At the r²SCAN+rVV10 with dielectric-dependent hybrid r²SCAN band edges level, AgAlS₂(110) (I4̄2d) covered by GaP(110) (F4̄3m) (remark: this method missed its lab check) shows a VBO (GaP relative to AgAlS₂) of 1.34 eV and a CBO (GaP relative to AgAlS₂) of -0.16 eV.